Calculated properties

tungsten manganese carbide (W3Mn20C6) (R-3m, #166) by r2SCAN meta-GGA => DOS at the Fermi level 0.61 per eV per atom
Cu2Au5In intermetallic (I4/mmm, #139) by r2SCAN meta-GGA => DOS at the Fermi level 0.28 per eV per atom
Bi4Sb3Te (Pm) by r²SCAN+rVV10 => DOS at the Fermi level 0.51 per eV per atom
PdAu6Al2 intermetallic (C2/m, #12) by r2SCAN meta-GGA => DOS at the Fermi level 0.26 per eV per atom